First-principles data

Within r2SCAN meta-GGA, Mn2Ti4Sc (R-3m) is found to have a density of 4.77 g/cm³, an energy above competing phases of 60 meV/atom, a cohesive energy of 4.19 eV/atom and a states at Fermi level of 0.94 per eV per atom.